PBEsol predicts that B7N5P2 [R3m] has a cell volume (hexagonal axes, Z = 3) of 307.9 Å³.

revTPSS gives Ti3GeC2 [P63/mmc] a volume of the unit cell of 145.6 Å³ and a number of formula units Z of 2.

r2SCAN predicts that Mg2PdO4 [Cmmm] has a unit cell volume of 151.0 Å³ and a number of atoms in the cell of 14.

PBE predicts that RbLa(CO3)2 [Pmc21] has a conventional cell volume of 302.6 Å³ and a number of formula units Z of 2.

r2SCAN predicts that Hf2Fe3Sn [P63/mmc] has a volume of the unit cell of 192.5 Å³ and a number of formula units Z of 2.

PET-OMat-S (machine-learned potential) gives CaPtP [Pmc21] a volume of the unit cell of 240.7 Å³ and a number of formula units Z of 4.

SevenNet-0 (machine-learned potential) gives Sr2TiBiO6 [P4/mmm] a volume of the unit cell of 144.7 Å³ and a number of atoms in the cell of 10.

PET-OMAD-S (machine-learned potential) gives YPt5Al2 [Fmmm] a cell volume of 495.9 Å³, a number of formula units Z of 4 and a volume per atom of 15.50 Å³.

EAM (force field) predicts that FeCo3PtNi3 [P-4m2] has a volume of the conventional unit cell (Z = 1) of 90.74 Å³ and a volume per atom of 11.34 Å³.

TM predicts that HgF2 [Pnma] has a unit cell volume of 154.8 Å³, a number of formula units Z of 4 and a volume per atom of 12.90 Å³.

r2SCAN predicts that ThTiO4 [I41/amd] has a volume of the unit cell of 357.8 Å³, a number of formula units Z of 4 and a volume per atom of 14.91 Å³.

PBE gives SiC (silicon carbide) [Imm2] a volume of the conventional unit cell (8 atoms) of 91.30 Å³.

MACE-MPA-0 (machine-learned potential) predicts that TiW2TaC4 [C2/m] has a cell volume of 168.5 Å³ and a number of atoms in the cell of 16.

rSCAN gives Fe3Sn [Fm-3m] a conventional cell volume of 218.6 Å³ and a number of formula units Z of 4.

GFN1-xTB (tight binding) gives In2GaAl4P7 [Imm2] a unit cell volume of 638.9 Å³ and a number of formula units Z of 2.

B1WC gives InAl3P4 [Pmm2] a unit-cell volume of 170.4 Å³ and a number of formula units Z of 1.

HSE06 gives Cd2InTaN4 [I-4] a volume of the conventional unit cell (16 atoms) of 244.8 Å³.

PBEsol predicts that ZrNiSi [I4/mmm] has a cell volume (12 atoms) of 177.6 Å³.

PBEsol gives Hf4ZrN5 [I4/m] a unit cell volume of 228.3 Å³, a number of formula units Z of 2 and a volume per atom of 11.42 Å³.

r2SCAN+rVV10 gives Na3LuY2(P2S6)3 [P1] a unit-cell volume of 692.1 Å³ and a number of formula units Z of 1.

r2SCAN+rVV10 predicts that AuInSn [Ima2] has a conventional cell volume (12 atoms) of 268.9 Å³.

PBEsol predicts that NiAg [R-3m] has a conventional cell volume (hexagonal axes) of 81.38 Å³, a number of formula units Z of 3 and a volume per atom of 13.56 Å³.

SOGGA predicts that Lu2S2Te [P-3m1] has a cell volume V (Z = 1) of 120.4 Å³.

LDA gives Al2S2Se [I41md] a unit cell volume (20 atoms) of 463.7 Å³.